Calculated properties

A neutral N interstitial in Sc2Ti2Sn2O (I4/mmm) (35-atom cell) was studied in PBEsol, where its density of states within about 0.4 eV of the Fermi energy equals 0.748 states/eV per atom.